Simulation summary

| Crystal | Space group | Theory | Result |
|---|---|---|---|
| AlZnHfGe | Pmmm | DFT (r2SCAN) | unit cell volume 66.32 Å³; number of formula units Z 1 |
| LaPt2Cu2 | P4/mmm | DFT (r2SCAN) | unit cell volume (Z = 1) 92.90 Å³ |
| GaAlN2 | Pmc21 | CHGNet 0.3.0 (machine-learned potential) | unit cell volume 89.18 Å³; number of atoms in the cell 8; volume per atom 11.15 Å³ |
| In<sub>3</sub>Ti<sub>2</sub> | P4/m | DFT (r2SCAN) | unit cell volume (10 atoms) 197.3 Å³ |
| HfCu<sub>4</sub>Se<sub>4</sub> | R3m | r2SCANh | unit cell volume (hexagonal axes, 27 atoms) 567.5 Å³ |
| Ge<sub>3</sub>Si<sub>11</sub> | Imm2 | Tersoff (force field) | unit cell volume (28 atoms) 575.5 Å³ |
| Ni<sub>2</sub>C | P4<sub>2</sub>/mnm | MACE-MPA-0 (machine-learned potential) | unit cell volume 56.61 Å³; number of atoms in the cell 6; volume per atom 9.435 Å³ |
| wurtzite BP | P6<sub>3</sub>mc | r2SCAN0 | unit cell volume (4 atoms) 45.94 Å³ |
| CaSb<sub>2</sub>HfO<sub>6</sub> | R3 | DFT (PBEsol) | unit cell volume (hexagonal axes, Z = 3) 474.5 Å³; volume per atom 15.82 Å³ |
| RbCu2AgTeSe | Cm | DFT (r2SCAN) | unit cell volume (12 atoms) 370.6 Å³ |
| GaInO<sub>3</sub> | Cm | DFT-LDA | unit cell volume 235.4 Å³; number of formula units Z 4; volume per atom 11.77 Å³ |
| AgYGe | P6<sub>3</sub>mc | DFT (PBEsol) | unit cell volume 122.2 Å³; number of formula units Z 2 |
| La6PrTe8 | Fm-3m | r2SCAN+rVV10 | unit cell volume (60 atoms) 2137 Å³ |
| ZrSnSe4 | Pmn21 | optB88-vdW | unit cell volume (12 atoms) 325.1 Å³; volume per atom 27.09 Å³ |
| In<sub>2</sub>Ba<sub>5</sub>Sb<sub>6</sub> | Pbam | r2SCAN+rVV10 | unit cell volume 988.3 Å³; number of formula units Z 2; volume per atom 38.01 Å³ |
| Mn<sub>2</sub>NaF<sub>6</sub> | R3 | r2SCAN+U | unit cell volume (hexagonal axes, 54 atoms) 694.4 Å³; volume per atom 12.86 Å³ |
| ordered Sn<sub>0.5</sub>Si<sub>0.5</sub>O<sub>2</sub> | P2<sub>1</sub> | PET-OMat-S (machine-learned potential) | unit cell volume 186.0 Å³; number of atoms in the cell 12; volume per atom 15.50 Å³ |
| OsSb<sub>2</sub>O<sub>7</sub> | P2<sub>1</sub>/c | r2SCAN+rVV10 | unit cell volume 446.8 Å³; number of formula units Z 4; volume per atom 11.17 Å³ |
| KFePO4 | Pmn21 | r2SCAN+U+rVV10 | unit cell volume (14 atoms) 211.8 Å³ |
| CaReN3 | C2/c | DFT (r2SCAN) | unit cell volume 619.2 Å³; number of formula units Z 8; volume per atom 15.48 Å³ |
| wurtzite MgSe | P63mc | DFT (r2SCAN) | unit cell volume (Z = 2) 104.8 Å³; volume per atom 26.19 Å³ |
| Nd2Ni2GeSi | P-6m2 | PBEsol+U | unit cell volume (6 atoms) 115.6 Å³; volume per atom 19.26 Å³ |
| Bi<sub>2</sub>Ba<sub>2</sub>O<sub>2</sub>Se<sub>3</sub> | C2/m | PET-MAD-S 1.6 (machine-learned potential) | unit cell volume (Z = 2) 484.8 Å³ |
| InAgMgSe<sub>2</sub>S | Cm | N12 | unit cell volume 308.1 Å³; number of atoms in the cell 12 |